Sc4NiPt5 (C2/m) by r2SCAN meta-GGA → states at the Fermi level 0.57 per eV per atom
Y<sub>3</sub>MgCu<sub>4</sub> (No. 166) by r2SCAN meta-GGA → states at the Fermi level 0.61 per eV per atom
SrBi<sub>5</sub> (No. 65) by r2SCAN+rVV10 → states at the Fermi level 0.48 per eV per atom
Ti<sub>13</sub>Si<sub>3</sub> (No. 25) by r2SCAN meta-GGA → states at the Fermi level 0.68 per eV per atom
Y<sub>2</sub>Mg<sub>3</sub>Cu<sub>9</sub> (No. 21) by r2SCAN meta-GGA → states at the Fermi level 0.47 per eV per atom
ScNbSi<sub>2</sub> (No. 13) by r2SCAN meta-GGA → states at the Fermi level 0.38 per eV per atom
Ir<sub>2</sub>VGa (No. 139) by r2SCAN meta-GGA → states at the Fermi level 0.56 per eV per atom
CaLa<sub>12</sub>Ni<sub>6</sub> (No. 204) by r2SCAN meta-GGA → states at the Fermi level 1.33 per eV per atom
CsCe<sub>2</sub>NiS<sub>5</sub> (No. 71) by r2SCAN meta-GGA → states at the Fermi level 0.85 per eV per atom
Ca<sub>2</sub>RhB<sub>10</sub> (No. 55) by r2SCAN meta-GGA → states at the Fermi level 0.18 per eV per atom
ZrTi4Rh5 (P4/mmm) by r2SCAN meta-GGA → states at the Fermi level 0.96 per eV per atom
SrMgSn (No. 186) by r2SCAN meta-GGA → states at the Fermi level 0.054 per eV per atom
ScTi2S4 (C2/m) by r2SCAN meta-GGA → states at the Fermi level 0.42 per eV per atom
SmRhIn (P-62m) by r2SCAN meta-GGA → states at the Fermi level 0.65 per eV per atom
EuRhIn (No. 62) by r2SCAN meta-GGA → states at the Fermi level 0.80 per eV per atom
Y<sub>2</sub>Mn<sub>12</sub>GaGe<sub>11</sub> (No. 183) by r2SCAN meta-GGA → states at the Fermi level 0.33 per eV per atom